DFT results

| compound | symmetry | method | result |
|---|---|---|---|
| YUS₄ | C2/m, #12 | r2SCAN+rVV10 | electron occupation of the 4d subshell per yttrium atom 1.7; electron occupation of the 6d subshell per uranium atom 2.6; electron occupation of the 5f subshell per uranium atom 2.8; U 5f-band center vs. VBM (occupied states) -0.87 eV; electron occupation of the 3p subshell per sulfur atom 4.4; S 3p-band center vs. VBM (occupied states) -1.97 eV |
| Sc₅Mg₂RuIr₂ | P4/mbm, #127 | r²SCAN | electron occupation of the 3d subshell per scandium atom 1.9; Sc 3d-band center vs. EF (occupied states) -1.98 eV; electron occupation of the 4d subshell per ruthenium atom 7.6; Ru 4d-band center vs. EF (occupied states) -1.98 eV; electron occupation of the 5d subshell per iridium atom 8.2; Ir 5d-band center vs. EF (occupied states) -2.81 eV |
| Ti₄CSb₂N | P3̄m1, #164 | r²SCAN | electron occupation of the 5p subshell per antimony atom 3.5; Sb 5p-band center vs. EF (occupied states) -3.81 eV; electron occupation of the 2p subshell per nitrogen atom 4.2; N 2p-band center vs. EF (occupied states) -5.37 eV |
| C₆H₇O₃F | P1, #1 | r2SCAN+rVV10 | electron occupation of the 2p subshell per carbon atom 2.6; C 2p-band center vs. VBM (occupied states) -5.43 eV; electron occupation of the 1s subshell per hydrogen atom 0.7; H 1s-band center vs. VBM (occupied states) -5.77 eV; electron occupation of the 2p subshell per oxygen atom 4.5; O 2p-band center vs. VBM (occupied states) -3.58 eV |
| Rb₃Pb₂PaS₆ | C2/m, #12 | r2SCAN+rVV10 | electron occupation of the 5f subshell per protactinium atom 1.6; Pa 5f-band center vs. VBM (occupied states) -1.16 eV; electron occupation of the 3p subshell per sulfur atom 4.7; S 3p-band center vs. VBM (occupied states) -1.69 eV |
| Pb2YbSbO6 | C2/m | r²SCAN | electron occupation of the 6s subshell per lead atom 1.8; Pb 6s-band center vs. VBM (occupied states) -5.55 eV; electron occupation of the 6p subshell per lead atom 0.9; Pb 6p-band center vs. VBM (occupied states) -2.96 eV; electron occupation of the 5d subshell per ytterbium atom 1.4; Yb 5d-band center vs. VBM (occupied states) -4.08 eV |
| FePd₂Ag | P4/mmm, #123 | r²SCAN | electron occupation of the 3d subshell per iron atom 6.4; Fe 3d-band center vs. EF (occupied states) -3.86 eV; electron occupation of the 4d subshell per palladium atom 9.4; Pd 4d-band center vs. EF (occupied states) -3.02 eV; electron occupation of the 4d subshell per silver atom 9.9; Ag 4d-band center vs. EF (occupied states) -4.38 eV |
| K₃AlBi₂ | Ibam, #72 | r2SCAN+rVV10 | electron occupation of the 3p subshell per potassium atom 6.0; K 3p-band center vs. VBM (occupied states) -14.90 eV; electron occupation of the 3p subshell per aluminum atom 1.9; electron occupation of the 6s subshell per bismuth atom 1.7; Bi 6s-band center vs. VBM (occupied states) -10.02 eV; electron occupation of the 6p subshell per bismuth atom 4.2 |
| BaCaGa₃ | Cmcm, #63 | r²SCAN | electron occupation of the 5p subshell per barium atom 6.0; Ba 5p-band center vs. EF (occupied states) -13.42 eV; electron occupation of the 4s subshell per gallium atom 1.2; Ga 4s-band center vs. EF (occupied states) -6.08 eV; electron occupation of the 4p subshell per gallium atom 2.7; Ga 4p-band center vs. EF (occupied states) -1.84 eV |
| Bi₂O₂Se | I4/mmm, #139 | r²SCAN | electron occupation of the 4p subshell per selenium atom 4.8; Se 4p-band center vs. VBM (occupied states) -1.25 eV |
| ScZrRhZn | F-43m | r²SCAN | electron occupation of the 3d subshell per zinc atom 9.9; Zn 3d-band center vs. EF (occupied states) -7.50 eV |
| SrAgFe2Cl8 | C2/m | r2SCAN+U+rVV10 | electron occupation of the 4d subshell per silver atom 9.9; Ag 4d-band center vs. VBM (occupied states) -2.19 eV; electron occupation of the 3d subshell per iron atom 6.0; Fe 3d-band center vs. VBM (occupied states) -5.21 eV; electron occupation of the 3p subshell per chlorine atom 5.6; Cl 3p-band center vs. VBM (occupied states) -3.07 eV |